{"formula": "Sr2Cu4AsP3", "sg": "P-4m2", "xc": "DFT (r2SCAN)", "stiffness matrix element C11 [GPa]": 133, "stiffness matrix element C12 [GPa]": 65.1, "stiffness matrix element C13 [GPa]": 70.8, "stiffness matrix element C33 [GPa]": 142, "stiffness matrix element C44 [GPa]": 63.0, "stiffness matrix element C66 [GPa]": 37.9}
{"formula": "Rh-Ga compound Rh6Ga5", "sg": "No. 71", "xc": "DFT (r2SCAN)", "stiffness matrix element C11 [GPa]": 321, "stiffness matrix element C12 [GPa]": 136, "stiffness matrix element C13 [GPa]": 136, "stiffness matrix element C22 [GPa]": 305, "stiffness matrix element C23 [GPa]": 133, "stiffness matrix element C33 [GPa]": 306}
{"formula": "C8H10Ag2N6O4S", "sg": "No. 15", "xc": "r2SCAN+rVV10", "stiffness matrix element C44 [GPa]": 13.4, "stiffness matrix element C55 [GPa]": 16.6, "stiffness matrix element C66 [GPa]": 11.9, "stiffness matrix element C15 [GPa]": -7.8, "stiffness matrix element C25 [GPa]": 1.3, "stiffness matrix element C35 [GPa]": -5.9}
{"formula": "C6H12FeN8O8", "sg": "No. 2", "xc": "r2SCAN+rVV10", "stiffness matrix element C45 [GPa]": 3.4, "stiffness matrix element C46 [GPa]": 0.1, "stiffness matrix element C56 [GPa]": 0.9}
{"formula": "C6H8MnO4S2", "sg": "P21212", "xc": "r2SCAN+rVV10", "stiffness matrix element C11 [GPa]": 24.6, "stiffness matrix element C12 [GPa]": 24.4, "stiffness matrix element C13 [GPa]": 12.7, "stiffness matrix element C22 [GPa]": 73.2, "stiffness matrix element C23 [GPa]": 19.5, "stiffness matrix element C33 [GPa]": 41.1}
{"formula": "P2Se6Sn2", "sg": "No. 14", "xc": "r2SCAN+rVV10", "stiffness matrix element C44 [GPa]": 23.3, "stiffness matrix element C55 [GPa]": 19.1, "stiffness matrix element C66 [GPa]": 16.1, "stiffness matrix element C15 [GPa]": -4.7, "stiffness matrix element C25 [GPa]": -1.9, "stiffness matrix element C35 [GPa]": 4.8}
{"formula": "CN4Zr5", "sg": "No. 87", "xc": "DFT (r2SCAN)", "stiffness matrix element C11 [GPa]": 502, "stiffness matrix element C12 [GPa]": 146, "stiffness matrix element C13 [GPa]": 117, "stiffness matrix element C33 [GPa]": 538, "stiffness matrix element C44 [GPa]": 144, "stiffness matrix element C66 [GPa]": 165}
{"formula": "Ti-Ni-Zn compound Ti2NiZn", "sg": "No. 99", "xc": "DFT (r2SCAN)", "stiffness matrix element C11 [GPa]": 202, "stiffness matrix element C12 [GPa]": 109, "stiffness matrix element C13 [GPa]": 125, "stiffness matrix element C33 [GPa]": 155, "stiffness matrix element C44 [GPa]": 85.5, "stiffness matrix element C66 [GPa]": 77.9}
{"formula": "KV3O8 (potassium vanadium oxide)", "sg": "No. 11", "xc": "DFT (r2SCAN)", "stiffness matrix element C11 [GPa]": 95.0, "stiffness matrix element C12 [GPa]": 27.4, "stiffness matrix element C13 [GPa]": 11.2, "stiffness matrix element C22 [GPa]": 67.8, "stiffness matrix element C23 [GPa]": 2.9, "stiffness matrix element C33 [GPa]": 58.7}
{"formula": "C22H30N2O12", "sg": "No. 2", "xc": "r2SCAN+rVV10", "stiffness matrix element C44 [GPa]": 12.7, "stiffness matrix element C55 [GPa]": 15.2, "stiffness matrix element C66 [GPa]": 8.4, "stiffness matrix element C14 [GPa]": -2.5, "stiffness matrix element C15 [GPa]": -4.3, "stiffness matrix element C16 [GPa]": 2.9}
{"formula": "SrMoNiP2 (strontium molybdenum nickel phosphide)", "sg": "No. 119", "xc": "DFT (r2SCAN)", "stiffness matrix element C11 [GPa]": 189, "stiffness matrix element C12 [GPa]": 68.0, "stiffness matrix element C13 [GPa]": 51.6, "stiffness matrix element C33 [GPa]": 104, "stiffness matrix element C44 [GPa]": 26.0, "stiffness matrix element C66 [GPa]": 80.2}
{"formula": "Sr(ClO4)2·4H2O", "sg": "No. 2", "xc": "r2SCAN+rVV10", "stiffness matrix element C24 [GPa]": -3.3, "stiffness matrix element C25 [GPa]": -4.1, "stiffness matrix element C26 [GPa]": 3.7, "stiffness matrix element C34 [GPa]": -2.2, "stiffness matrix element C35 [GPa]": -0.6, "stiffness matrix element C36 [GPa]": 0.9}